Formula  Symmetry  Method  Cell volume per atom [Å³/atom]
rhombohedral Ga3InPAs3  R3m  PET-MAD-S 1.6+D3(BJ) (machine-learned potential)  23.2